DFT results

Formula  Symmetry  Method  Result
ScCo2Ni4  I4/mmm  r2SCAN meta-GGA  energy above hull 76 meV/atom; cohesive energy 4.75 eV/atom; states at Fermi level 1.11 per eV per atom; unenhanced Sommerfeld coefficient 18.41 mJ/(mol K²); density 7.82 g/cm³
Sr₅Mg₁₉Si₁₂  P6̄2m  r2SCAN meta-GGA  energy above hull 0.0 meV/atom; cohesive energy 3.03 eV/atom; states at Fermi level 0.06 per eV per atom; unenhanced Sommerfeld coefficient 4.7 mJ/(mol K²); density 2.57 g/cm³
Y2Au3Sn  Pmm2  r2SCAN meta-GGA  energy above hull 88 meV/atom; cohesive energy 4.48 eV/atom; states at Fermi level 0.43 per eV per atom; unenhanced Sommerfeld coefficient 6.12 mJ/(mol K²); density 10.94 g/cm³; formation energy with spin-orbit coupling -0.877 eV/atom
BaPd₂GeSe₄  I4̄2m  r²SCAN+rVV10  energy above hull 118 meV/atom; cohesive energy 4.06 eV/atom; states at Fermi level 0.20 per eV per atom; unenhanced Sommerfeld coefficient 3.84 mJ/(mol K²); density 6.34 g/cm³
Li₃NpHf₂S₆  C2/m  r2SCAN meta-GGA  energy above hull 56 meV/atom; cohesive energy 5.03 eV/atom; states at Fermi level 0.28 per eV per atom; unenhanced Sommerfeld coefficient 7.9 mJ/(mol K²); density 6.02 g/cm³; formation energy with spin-orbit coupling -1.724 eV/atom
La₄Ge₂Te  I4̄2d  r2SCAN meta-GGA  energy above hull 36 meV/atom; cohesive energy 4.84 eV/atom; states at Fermi level 0.84 per eV per atom; unenhanced Sommerfeld coefficient 13.86 mJ/(mol K²); density 6.44 g/cm³; formation energy with spin-orbit coupling -1.164 eV/atom
WCoNi  Imm2  r2SCAN meta-GGA  energy above hull 99 meV/atom; cohesive energy 5.71 eV/atom; states at Fermi level 0.29 per eV per atom; unenhanced Sommerfeld coefficient 2.01 mJ/(mol K²); density 13.61 g/cm³; formation energy with spin-orbit coupling 0.078 eV/atom
Zr₁₂Zn₃In  P4/mmm  r2SCAN meta-GGA  energy above hull 28 meV/atom; cohesive energy 4.86 eV/atom; states at Fermi level 0.81 per eV per atom; unenhanced Sommerfeld coefficient 30.6 mJ/(mol K²); density 6.97 g/cm³
Sc₈Co₂Al  C2/m  r2SCAN meta-GGA  energy above hull 98 meV/atom; cohesive energy 4.23 eV/atom; states at Fermi level 0.83 per eV per atom; unenhanced Sommerfeld coefficient 21.6 mJ/(mol K²); density 3.61 g/cm³
Mg4In2Bi  I-42d  r2SCAN meta-GGA  energy above hull 138 meV/atom; cohesive energy 2.05 eV/atom; states at Fermi level 0.44 per eV per atom; unenhanced Sommerfeld coefficient 7.28 mJ/(mol K²); density 5.07 g/cm³; formation energy with spin-orbit coupling -0.062 eV/atom
Y2Ni15Ru2  R-3m  r2SCAN meta-GGA  energy above hull 33 meV/atom; cohesive energy 4.92 eV/atom; states at Fermi level 0.97 per eV per atom; unenhanced Sommerfeld coefficient 43.3 mJ/(mol K²); density 8.74 g/cm³
PrRhGe₃  I4mm  r2SCAN meta-GGA  energy above hull 0.0 meV/atom; states at Fermi level 0.29 per eV per atom; unenhanced Sommerfeld coefficient 3.45 mJ/(mol K²); density 7.82 g/cm³
Mg₁₁Rh₄In₉  Cmmm  r2SCAN meta-GGA  energy above hull 34 meV/atom; cohesive energy 2.89 eV/atom; states at Fermi level 0.38 per eV per atom; unenhanced Sommerfeld coefficient 21.4 mJ/(mol K²); density 5.94 g/cm³
Ca₈PdIn₂  C2/m  r2SCAN meta-GGA  energy above hull 46 meV/atom; cohesive energy 2.71 eV/atom; states at Fermi level 0.76 per eV per atom; unenhanced Sommerfeld coefficient 19.8 mJ/(mol K²); density 3.10 g/cm³
Ca7Sn2GeN2  Cmmm  r2SCAN meta-GGA  energy above hull 0.0 meV/atom; cohesive energy 3.81 eV/atom; states at Fermi level 0.08 per eV per atom; unenhanced Sommerfeld coefficient 2.3 mJ/(mol K²); density 3.66 g/cm³; formation energy with spin-orbit coupling -0.927 eV/atom
WMo₂Cr  P4/mmm  r2SCAN meta-GGA  energy above hull 128 meV/atom; cohesive energy 5.55 eV/atom; states at Fermi level 0.46 per eV per atom; unenhanced Sommerfeld coefficient 4.36 mJ/(mol K²); density 12 g/cm³; formation energy with spin-orbit coupling 0.129 eV/atom
Sr₃Ca₂Bi₃  P6₃/mcm  r²SCAN+rVV10  energy above hull 14 meV/atom; cohesive energy 3.30 eV/atom; states at Fermi level 0.03 per eV per atom; unenhanced Sommerfeld coefficient 0.56 mJ/(mol K²); density 5.71 g/cm³; formation energy with spin-orbit coupling -1.041 eV/atom
Mg5In6  P-1  r2SCAN meta-GGA  energy above hull 22 meV/atom; cohesive energy 2.19 eV/atom; states at Fermi level 0.38 per eV per atom; unenhanced Sommerfeld coefficient 9.9 mJ/(mol K²); density 5.11 g/cm³
B11 TiAu  -  r2SCAN meta-GGA  energy above hull 6 meV/atom; cohesive energy 4.52 eV/atom; states at Fermi level 0.51 per eV per atom; unenhanced Sommerfeld coefficient 2.38 mJ/(mol K²); density 12.08 g/cm³; formation energy with spin-orbit coupling -0.499 eV/atom
SrAu2Sn  Pnma  r2SCAN meta-GGA  energy above hull 30 meV/atom; cohesive energy 3.61 eV/atom; states at Fermi level 0.34 per eV per atom; unenhanced Sommerfeld coefficient 3.20 mJ/(mol K²); density 9.96 g/cm³; formation energy with spin-orbit coupling -0.631 eV/atom
InCrBr₄  Cccm  r²SCAN+U+rVV10  energy above hull 95 meV/atom; states at Fermi level 0.18 per eV per atom; unenhanced Sommerfeld coefficient 2.52 mJ/(mol K²); density 4.56 g/cm³
Mn₃₁Si₁₂  P321  r2SCAN meta-GGA  energy above hull 67 meV/atom; cohesive energy 3.87 eV/atom; states at Fermi level 0.57 per eV per atom; unenhanced Sommerfeld coefficient 57.6 mJ/(mol K²); density 6.00 g/cm³
Y₃MgZn₂  P4/mmm  r2SCAN meta-GGA  energy above hull 1 meV/atom; cohesive energy 3.13 eV/atom; states at Fermi level 0.82 per eV per atom; unenhanced Sommerfeld coefficient 11.64 mJ/(mol K²); density 4.80 g/cm³
Ta₄Mo₃Mn  P4/mmm  r2SCAN meta-GGA  energy above hull 34 meV/atom; cohesive energy 6.64 eV/atom; states at Fermi level 0.55 per eV per atom; unenhanced Sommerfeld coefficient 10.40 mJ/(mol K²); density 13.8 g/cm³; formation energy with spin-orbit coupling -0.157 eV/atom
TaNb₃Ni₂  Fmm2  r2SCAN meta-GGA  energy above hull 1 meV/atom; cohesive energy 6.28 eV/atom; states at Fermi level 1.10 per eV per atom; unenhanced Sommerfeld coefficient 15.60 mJ/(mol K²); density 10.27 g/cm³; formation energy with spin-orbit coupling -0.192 eV/atom
CaLaCu10  Pmmm  r2SCAN meta-GGA  energy above hull 0.0 meV/atom; cohesive energy 3.87 eV/atom; states at Fermi level 0.46 per eV per atom; unenhanced Sommerfeld coefficient 13.1 mJ/(mol K²); density 7.46 g/cm³
PdAsTe  P2₁3  r2SCAN meta-GGA  energy above hull 33 meV/atom; cohesive energy 3.39 eV/atom; states at Fermi level 0.50 per eV per atom; unenhanced Sommerfeld coefficient 3.54 mJ/(mol K²); density 7.94 g/cm³; formation energy with spin-orbit coupling -0.301 eV/atom
SrMgAg₄In₂  R3̄m  r2SCAN meta-GGA  energy above hull 83 meV/atom; cohesive energy 2.69 eV/atom; states at Fermi level 0.35 per eV per atom; unenhanced Sommerfeld coefficient 6.64 mJ/(mol K²); density 7.20 g/cm³
Ca₃RhGa₃Ge₂  P6̄2m  r2SCAN meta-GGA  energy above hull 56 meV/atom; cohesive energy 3.77 eV/atom; states at Fermi level 0.63 per eV per atom; unenhanced Sommerfeld coefficient 13.32 mJ/(mol K²); density 5.32 g/cm³
PtZn8Ga2  C2/m  r2SCAN meta-GGA  energy above hull 77 meV/atom; cohesive energy 2.21 eV/atom; states at Fermi level 0.24 per eV per atom; unenhanced Sommerfeld coefficient 6.2 mJ/(mol K²); density 8.19 g/cm³; formation energy with spin-orbit coupling -0.099 eV/atom
MnNi2Cu  P4/mmm  r2SCAN meta-GGA  energy above hull 68 meV/atom; cohesive energy 4.21 eV/atom; states at Fermi level 0.46 per eV per atom; unenhanced Sommerfeld coefficient 4.32 mJ/(mol K²); density 8.48 g/cm³
Y5Zn2Te2  Cmcm  r²SCAN+rVV10  energy above hull 0.0 meV/atom; cohesive energy 4.24 eV/atom; states at Fermi level 0.67 per eV per atom; unenhanced Sommerfeld coefficient 14.31 mJ/(mol K²); density 5.93 g/cm³; formation energy with spin-orbit coupling -0.892 eV/atom